DFT results

When MoRh3Ga2 (P4/mmm) is calculated with r²SCAN, the atomic volume is 14 A^3/atom.
We ran r²SCAN on the 155Gd Mössbauer effect in AsFe2GdN (Cmcm) and found that its δ(Gd) relative to the SmPd3 source is 0.63 mm/s, its electric quadrupole interaction parameter eQV_zz for gadolinium is 4.61 mm/s, its zz component of the Gd electric-field-gradient tensor in its principal axis system is 10.5 ×10²¹ V/m² and its quadrupole asymmetry parameter for gadolinium is 0.23.